At the r2SCAN meta-GGA level, NiPd4Cu4 (I4/mmm) shows a magnitude of e²qQ/h at the Pd site of 49.8 MHz, a frequency of the uppermost Pd NQR line of 14.0 MHz, a principal component of the electric field gradient at the copper site of 1.47 ×10²¹ V/m², an asymmetry parameter η of the Cu EFG tensor of 0.39, a magnitude of e²qQ/h at the Cu site of 7.82 MHz and a frequency of the uppermost Cu NQR line of 4.01 MHz. At the HSE06 hybrid DFT level, the Nb-Cr-Fe compound Nb2CrFe (Fm-3m) shows a lowest Γ-point phonon frequency excluding acoustic modes (imaginary reported as negative) of 233.1 cm⁻¹. At the HSE06 hybrid DFT level, Sr on Zr's site next to Y on Zr's site in monoclinic ZrO2 (P21/c) (remark: the host may rearrange around Sr_Zr–Y_Zr(0); shallow levels aren't counted) shows a highest stable q of 0 e. At the r2SCAN+rVV10 with HSE06 band edges level, MgAl2Se4(0001) (R-3m) with a K3P(10-10) (P63/mmc) overlayer shows a valence band step from MgAl2Se4 to K3P of 1.66 eV and a conduction band step from MgAl2Se4 to K3P of 0.575 eV. According to r2SCAN meta-GGA, the Nb-Pd-Sn compound Nb6PdSn (Cmmm) has an interband contribution to ε2 at 0.5 eV of 91, an interband contribution to ε2 at 0.75 eV of 61, an interband contribution to ε2 at 1 eV of 49, an interband contribution to ε2 at 1.25 eV of 44, an interband contribution to ε2 at 1.5 eV of 37 and an interband contribution to ε2 at 2 eV of 32. At the r2SCAN meta-GGA level, zirconium titanium molybdenum nitride (ZrTi2Mo2N5) (R-3m) shows a mass density of 7.35 g/cc, a ΔE vs. competing phases of 195 meV/atom, an energy of cohesion of 6.23 eV atom⁻¹ and a D(EF) of 0.34 per eV per atom. In experiments on CsAuI3 (I4/mmm), the band gap is 1.31 eV (mixed-valence double perovskite, direct). At the evGW0 level, tetragonal CsAuI3 perovskite (I4/mmm) (on the r2SCAN+rVV10 structure) shows a theoretical minimum direct band gap of 1.16 eV. At the r2SCAN+rVV10 level, barium aluminum antimonide (Ba2Al2Sb3) (C2/m) shows a Fermi-level DOS including spin-orbit effects of 0.22 per eV per atom. According to DD-RSH-CAM, the O self-interstitial in TiO2-II has an E(0/+2) - E_VBM of 1.72 eV, an E_CBM - E(0/+2) of 3.16 eV, an E(-2/0) - E_VBM of 3.22 eV and an E_CBM - E(-2/0) of 1.66 eV. At the r2SCAN meta-GGA level, InGaO2 (R-3m) (at 300 K) shows a median mean free path (MFP) of heat-conducting phonons of 40 nm, a κ-weighted median phonon speed of 3.2 km/s and a median lifetime of heat-carrying phonons of 11 ps. According to SCAN, the Ru-Cu-Ga compound RuCuGa2 (Fm-3m) has a cell volume per atom of 13.2 Å³/atom. At the r2SCAN meta-GGA level, the (1 0 0) facet of calcium tin oxide (Ca3Sn2O7) (Cmc21) (O termination above Ca) shows an energy of occupied surface states above the valence band maximum of 0.26 eV and an azimuthally averaged tensile surface stress of 0.7 N/m. At the r2SCAN+rVV10 level, Hg2SnS2Br2 (P21/c) shows a rate of change of the band gap with pressure of -52.4 meV/GPa, a theoretical dE_g/d ln V of 1.25 eV, a theoretical rate of change of the minimum vertical gap with the natural logarithm of volume of 1.22 eV and a bulk modulus (K) of 23.8 GPa. At the r2SCAN with HSE06 band edges level, a H interstitial defect in strontium calcium sulfide (SrCa5S6) (C2/m) (in the growth that favours it most) shows a defect formation energy of the +1 charge state for EF at the valence band edge of 0.12 eV and a defect formation energy of the -1 charge state for EF at the valence band edge of 4.43 eV. According to r2SCAN meta-GGA, the Nb-Mn-In compound Nb3Mn8In (Cm) has a PDOS(EF) of niobium 4d orbitals per eV per atom of Nb of 1.07, a PDOS(EF) of manganese 3d orbitals per eV per atom of Mn of 0.62, a PDOS(EF) of indium 5s orbitals per eV per atom of In of 0.025 and a PDOS(EF) of indium 5p orbitals per eV per atom of In of 0.20. At the r2SCAN+rVV10 level, C12H10MnN4O10 (C2/c) shows a rate of change of the band gap with pressure of -45.6 meV/GPa, a theoretical dE_g/d ln V of 1.19 eV, a theoretical rate of change of the minimum vertical gap with the natural logarithm of volume of 1.21 eV, a volume scaling exponent of the magnetic moment of -0.01 and a bulk modulus (K) of 26.1 GPa. At the GGA-PBEsol level, yttrium scandium indium nitride (YSc4InN6) (Pm) shows a hole conductivity effective mass (directional harmonic mean) of 0.417 m_e, a VRH shear modulus G of 135.5 GPa, a Young's modulus E in the Hill approximation of 330.3 GPa, a highest zone-center phonon frequency of the computed cell of 631.6 cm⁻¹, a mixing energy relative to Sc5InN6 and Y5InN6 in the P2/m structure of 24.84 meV/atom and a νH of 0.219. At the r2SCAN+rVV10 level, Sr5SnSe6 (C2/m) (at 300 K) shows a wavenumber below which vibrational modes carry 50% of the heat current of 47 cm⁻¹ and a wavenumber below which vibrational modes carry 90% of the heat current of 130 cm⁻¹. According to r2SCAN+rVV10, C10H12Cl2CuO6 (C2/c) has an average net Bader charge per Cu atom of 1.31 e, an average net Bader charge per H atom of 0.12 e, an average net Bader charge per C atom of 0.46 e, an average net Bader charge per O atom of -1.16 e and an average net Bader charge per Cl atom of -0.21 e. According to r2SCAN meta-GGA, the Sc-Ti-Al compound Sc2TiAl9 (P4/mmm) has a smallest aluminum–aluminum separation d_min of 2.81 angstrom, a Ti–Al nearest-neighbor distance of 2.81 angstrom and a Sc–Al nearest-neighbor distance of 2.86 angstrom. At the r2SCAN+rVV10 level, AgPuH2Cl8 (P-1) shows a ΔEf of -1.22 eV atom⁻¹. At the r2SCAN meta-GGA level, the Zr-Ag compound Zr2Ag3 (P4/nmm) shows a bulk elastic modulus of 119 GPa. At the PBEsol+SOC level, lead vanadium sulfide (PbVS3) (Cmc21) (spins ferromagnetic) shows a magnetic moment of 0.19 Bohr magnetons per atom. According to r2SCAN+rVV10, calcium scandium bismuth sulfide (Ca2Sc2Bi2S) (I4/mmm) has a (ρλ)_max (worst transport axis) of 87.6 ×10⁻¹⁶ Ω m² and a transport spin polarization Pt of 29 %. According to r2SCAN meta-GGA, the Y-Ru-In compound YRuIn3 (Pm-3m) (remark: metallic, and in good metals electrons carry most of the heat) has a K/G of 2.11, a longitudinal sound velocity vL of 4.40 km/s, a vt of 2.37 km/s, a Debye sound velocity vD of 2.65 km/s, a Debye temperature θD of 284 K and a minimum lattice thermal conductivity of 0.66 W m⁻¹ K⁻¹. According to SevenNet-l3i5 (machine-learned potential), chromium zinc tin oxide (CrZnSn2O6) (R3) has a cell volume per atom of 12.2 Å³/atom. At the r2SCAN with HSE06 band edges level, a Zr dopant on an Y site in double perovskite Ba2YSbO6 (Fm-3m) (in the growth that favours it most) shows a defect formation enthalpy with the Fermi energy at midgap of -0.18 eV. According to r2SCAN meta-GGA, aluminum indium phosphide (AlIn5P6) (P31m) has a cell volume per atom of 24.7 Å³/atom. According to r2SCAN+U, Ni2V2O7 (Fdd2) has a G of 21 GPa and a Young's modulus of 58 GPa. At the GGA-PBEsol level, YScCTe (P-3m1) shows a lowest Γ-point phonon frequency excluding acoustic modes (imaginary reported as negative) of 76.43 cm⁻¹, a phonon contribution to the basal-plane electrical resistivity at 300 K of 40.34 μΩ·cm, a ρc (phonon-limited, 300 K) of 251.3 μΩ·cm, an EPC constant λ of 0.306 and an electronic mean free path ℓ at 300 K of 5.868 nm. According to HSE06 hybrid DFT, In2CrF4 (P2/m) has a theoretical energy band gap of 0.00 eV. At the r2SCAN meta-GGA level, PbBi2Si3O9(TeO3) (P213) (temperature: 300) shows a largest principal value of the lattice thermal conductivity tensor at 300 K calculated with the r²SCAN functional of 1.80 W m⁻¹ K⁻¹, a direction-averaged phonon thermal conductivity of the isotopically pure crystal at 300 K from the Boltzmann transport equation with r2SCAN of 1.81 W m⁻¹ K⁻¹, a r2SCAN BTE 4ph share of heat-carrying phonon scattering at T = 300 K of 10.9 %, a thermal-conductivity-weighted median phonon mean free path at 300 K from r2SCAN BTE calculations of 67.9 nm, a κph,a (300 K, r2SCAN BTE) of 1.80 W m⁻¹ K⁻¹ and a b-axis κl at T = 300 K obtained by solving the BTE with the r²SCAN functional of 1.80 W m⁻¹ K⁻¹.